Calculated properties

Q: What does r2SCAN give for D019 WCo3?
A: The EFG V_zz (W) is -7.21 ×10²¹ V/m², the asymmetry parameter of the electric field gradient at W is 0.92, the EFG V_zz (Co) is 3.25 ×10²¹ V/m², the asymmetry parameter of the electric field gradient at Co is 0.69, the magnitude of e²qQ/h at the Co site is 33.0 MHz and the highest nuclear quadrupole resonance frequency of cobalt is 6.72 MHz.

Q: What does r2SCAN+rVV10 give for CsAcMnS4 [P2_1/m]?
A: The EFG V_zz (Cs) is 5.41 ×10²¹ V/m², the asymmetry parameter of the electric field gradient at Cs is 0.78, the magnitude of e²qQ/h at the Cs site is 0.449 MHz, the highest nuclear quadrupole resonance frequency of cesium is 0.090 MHz, the EFG V_zz (Mn) is -4.38 ×10²¹ V/m² and the asymmetry parameter of the electric field gradient at Mn is 0.92.

Q: What does r2SCAN give for KAgB2Cl8 [R-3]?
A: The EFG V_zz (B) is -0.11 ×10²¹ V/m², the asymmetry parameter of the electric field gradient at B is 0.00, the magnitude of e²qQ/h at the B site is 0.108 MHz and the highest nuclear quadrupole resonance frequency of boron is 0.054 MHz.

Q: What does r2SCAN give for Gd2AgAl3 [R-3m]?
A: The EFG V_zz (Gd) is 7.43 ×10²¹ V/m², the asymmetry parameter of the electric field gradient at Gd is 0.00, the magnitude of e²qQ/h at the Gd site is 228 MHz, the highest nuclear quadrupole resonance frequency of gadolinium is 114 MHz, the EFG V_zz (Ag) is 1.78 ×10²¹ V/m² and the asymmetry parameter of the electric field gradient at Ag is 0.00.

Task: estimate the r2SCAN result for Sc5As4Te [Immm].
Answer: EFG V_zz (Te) -6.16 ×10²¹ V/m² and asymmetry parameter of the electric field gradient at Te 0.50

Q: What does r2SCAN give for UPdPt6 [P4/mmm]?
A: The EFG V_zz (Pd) is -2.13 ×10²¹ V/m², the asymmetry parameter of the electric field gradient at Pd is 0.24, the magnitude of e²qQ/h at the Pd site is 33.9 MHz and the highest nuclear quadrupole resonance frequency of palladium is 10.1 MHz.

Task: estimate the r2SCAN+rVV10 result for NiInTe2 [I-42d].
Answer: EFG V_zz (Ni) -0.91 ×10²¹ V/m², asymmetry parameter of the electric field gradient at Ni 0.00, magnitude of e²qQ/h at the Ni site 3.56 MHz, highest nuclear quadrupole resonance frequency of nickel 1.78 MHz, EFG V_zz (In) 1.93 ×10²¹ V/m² and asymmetry parameter of the electric field gradient at In 0.00

Task: estimate the r2SCAN+rVV10 result for RbLi2CuSe2 [I4/mmm].
Answer: EFG V_zz (Se) 9.16 ×10²¹ V/m² and asymmetry parameter of the electric field gradient at Se 0.00

Q: What does r2SCAN give for CaMnCuAs2 [I-4m2]?
A: The EFG V_zz (Ca) is 0.48 ×10²¹ V/m², the asymmetry parameter of the electric field gradient at Ca is 0.00, the magnitude of e²qQ/h at the Ca site is 0.472 MHz, the highest nuclear quadrupole resonance frequency of calcium is 0.101 MHz, the EFG V_zz (Mn) is 1.66 ×10²¹ V/m² and the asymmetry parameter of the electric field gradient at Mn is 0.00.

Q: What does r2SCAN+rVV10 give for Rb2LiGaSb2 [Ibam]?
A: The EFG V_zz (Rb) is -1.81 ×10²¹ V/m², the asymmetry parameter of the electric field gradient at Rb is 0.39, the magnitude of e²qQ/h at the Rb site is 5.86 MHz, the highest nuclear quadrupole resonance frequency of rubidium is 3.00 MHz, the EFG V_zz (Li) is 0.085 ×10²¹ V/m² and the asymmetry parameter of the electric field gradient at Li is 0.87.

Q: What does r2SCAN give for SrCa2Cu2Ge2 [R-3m]?
A: The EFG V_zz (Ge) is 4.66 ×10²¹ V/m², the asymmetry parameter of the electric field gradient at Ge is 0.00, the magnitude of e²qQ/h at the Ge site is 22.1 MHz and the highest nuclear quadrupole resonance frequency of germanium is 3.68 MHz.

Q: What does r2SCAN+U+rVV10 give for MgV8O20 [Pm]?
A: The EFG V_zz (Mg) is 1.47 ×10²¹ V/m², the asymmetry parameter of the electric field gradient at Mg is 0.64, the magnitude of e²qQ/h at the Mg site is 7.06 MHz and the highest nuclear quadrupole resonance frequency of magnesium is 1.98 MHz.

Task: estimate the r2SCAN result for YCoGa4 [Pmma].
Answer: EFG V_zz (Y) 5.10 ×10²¹ V/m², asymmetry parameter of the electric field gradient at Y 0.44, EFG V_zz (Co) -1.99 ×10²¹ V/m², asymmetry parameter of the electric field gradient at Co 0.84, magnitude of e²qQ/h at the Co site 20.2 MHz and highest nuclear quadrupole resonance frequency of cobalt 4.01 MHz

Q: What does r2SCAN give for Zr3Ni2Si4 [C2/m]?
A: The EFG V_zz (Ni) is 2.15 ×10²¹ V/m², the asymmetry parameter of the electric field gradient at Ni is 0.44, the magnitude of e²qQ/h at the Ni site is 8.41 MHz and the highest nuclear quadrupole resonance frequency of nickel is 4.34 MHz.

Q: What does r2SCAN+U give for Cs2CeNp3O12 [R-3m]?
A: The EFG V_zz (Cs) is -0.079 ×10²¹ V/m², the asymmetry parameter of the electric field gradient at Cs is 0.04, the magnitude of e²qQ/h at the Cs site is 0.0066 MHz and the highest nuclear quadrupole resonance frequency of cesium is 0.0014 MHz.

Task: estimate the r2SCAN result for Ca2NiIrZn [Imm2].
Answer: EFG V_zz (Ca) -3.32 ×10²¹ V/m², asymmetry parameter of the electric field gradient at Ca 0.87, magnitude of e²qQ/h at the Ca site 3.28 MHz, highest nuclear quadrupole resonance frequency of calcium 0.645 MHz, EFG V_zz (Ni) -3.53 ×10²¹ V/m² and asymmetry parameter of the electric field gradient at Ni 0.13

Task: estimate the r2SCAN result for Zr2Nb3Ge4 [P2_1/c].
Answer: EFG V_zz (Zr) 2.88 ×10²¹ V/m², asymmetry parameter of the electric field gradient at Zr 0.36, magnitude of e²qQ/h at the Zr site 12.3 MHz and highest nuclear quadrupole resonance frequency of zirconium 3.59 MHz

Q: What does r2SCAN+rVV10 give for Mg2CdZn2Te5 [I-4m2]?
A: The EFG V_zz (Mg) is -0.27 ×10²¹ V/m², the asymmetry parameter of the electric field gradient at Mg is 0.60, the magnitude of e²qQ/h at the Mg site is 1.28 MHz, the highest nuclear quadrupole resonance frequency of magnesium is 0.361 MHz, the EFG V_zz (Cd) is -2.33 ×10²¹ V/m² and the asymmetry parameter of the electric field gradient at Cd is 0.00.

Task: estimate the r2SCAN+rVV10 result for KTlB2Cl8 [R-3].
Answer: EFG V_zz (K) -0.08 ×10²¹ V/m², asymmetry parameter of the electric field gradient at K 0.00, magnitude of e²qQ/h at the K site 0.116 MHz, highest nuclear quadrupole resonance frequency of potassium 0.058 MHz, EFG V_zz (Tl) -5.34 ×10²¹ V/m² and asymmetry parameter of the electric field gradient at Tl 0.00

Q: What does r2SCAN give for Hf3Rh2PdGaAl2 [Amm2]?
A: The EFG V_zz (Rh) is 16.7 ×10²¹ V/m², the asymmetry parameter of the electric field gradient at Rh is 0.23, the EFG V_zz (Pd) is 9.01 ×10²¹ V/m², the asymmetry parameter of the electric field gradient at Pd is 0.03, the magnitude of e²qQ/h at the Pd site is 144 MHz and the highest nuclear quadrupole resonance frequency of palladium is 43.1 MHz.

Q: What does r2SCAN give for Ti4RhIr2 [R-3m]?
A: The EFG V_zz (Rh) is -1.05 ×10²¹ V/m² and the asymmetry parameter of the electric field gradient at Rh is 0.00.

Task: estimate the r2SCAN result for AgMgIrF6 [P-31c].
Answer: EFG V_zz (F) 13.8 ×10²¹ V/m² and asymmetry parameter of the electric field gradient at F 0.51

Task: estimate the r2SCAN result for ZrPdAl2 [P4/mmm].
Answer: EFG V_zz (Zr) 3.56 ×10²¹ V/m², asymmetry parameter of the electric field gradient at Zr 0.00, magnitude of e²qQ/h at the Zr site 15.1 MHz, highest nuclear quadrupole resonance frequency of zirconium 4.54 MHz, EFG V_zz (Pd) 0.87 ×10²¹ V/m² and asymmetry parameter of the electric field gradient at Pd 0.00

Q: What does r2SCAN+U give for Ca3Ni3PdO8 [R-3m]?
A: The EFG V_zz (Ca) is -2.99 ×10²¹ V/m², the asymmetry parameter of the electric field gradient at Ca is 0.22, the magnitude of e²qQ/h at the Ca site is 2.95 MHz, the highest nuclear quadrupole resonance frequency of calcium is 0.630 MHz, the EFG V_zz (Ni) is 0.61 ×10²¹ V/m² and the asymmetry parameter of the electric field gradient at Ni is 0.24.

Q: What does r2SCAN give for Cu3ScS3 [R-3]?
A: The EFG V_zz (Cu) is 1.18 ×10²¹ V/m², the asymmetry parameter of the electric field gradient at Cu is 0.63, the magnitude of e²qQ/h at the Cu site is 6.28 MHz, the highest nuclear quadrupole resonance frequency of copper is 3.34 MHz, the EFG V_zz (Sc) is 0.68 ×10²¹ V/m² and the asymmetry parameter of the electric field gradient at Sc is 0.00.

Task: estimate the r2SCAN result for NbVNiPt [Pmmm].
Answer: EFG V_zz (Nb) 1.30 ×10²¹ V/m², magnitude of e²qQ/h at the Nb site 10.0 MHz, highest nuclear quadrupole resonance frequency of niobium 1.60 MHz, EFG V_zz (V) 2.07 ×10²¹ V/m² and asymmetry parameter of the electric field gradient at V 0.62

Task: estimate the r2SCAN result for Ca2NiPd3Ga4 [P-4m2].
Answer: EFG V_zz (Ca) 1.12 ×10²¹ V/m², asymmetry parameter of the electric field gradient at Ca 0.17, magnitude of e²qQ/h at the Ca site 1.10 MHz, highest nuclear quadrupole resonance frequency of calcium 0.235 MHz, EFG V_zz (Ni) -0.81 ×10²¹ V/m² and asymmetry parameter of the electric field gradient at Ni 0.00

Q: What does r2SCAN give for Pu4Sn3O4 [I4/mmm]?
A: The EFG V_zz (O) is -1.00 ×10²¹ V/m², the asymmetry parameter of the electric field gradient at O is 0.27, the magnitude of e²qQ/h at the O site is 0.621 MHz and the highest nuclear quadrupole resonance frequency of oxygen is 0.184 MHz.

Task: estimate the r2SCAN+rVV10 result for Sr5Au2N2 [C2/m].
Answer: EFG V_zz (N) -0.57 ×10²¹ V/m², asymmetry parameter of the electric field gradient at N 0.04, magnitude of e²qQ/h at the N site 0.284 MHz and highest nuclear quadrupole resonance frequency of nitrogen 0.216 MHz

Q: What does r2SCAN+rVV10 give for Ba5Sn2Sb6 [Pbam]?
A: The EFG V_zz (Sn) is -4.50 ×10²¹ V/m² and the asymmetry parameter of the electric field gradient at Sn is 0.59.

Task: estimate the r2SCAN result for Sr2Pd5Sn4 [Fmmm].
Answer: EFG V_zz (Sr) 3.70 ×10²¹ V/m², asymmetry parameter of the electric field gradient at Sr 0.35, magnitude of e²qQ/h at the Sr site 27.3 MHz, highest nuclear quadrupole resonance frequency of strontium 4.50 MHz, EFG V_zz (Sn) -15.7 ×10²¹ V/m² and asymmetry parameter of the electric field gradient at Sn 0.63

Task: estimate the r2SCAN result for Cu5Au6In [P2/m].
Answer: EFG V_zz (In) -4.14 ×10²¹ V/m², asymmetry parameter of the electric field gradient at In 0.82, magnitude of e²qQ/h at the In site 77.3 MHz and highest nuclear quadrupole resonance frequency of indium 12.2 MHz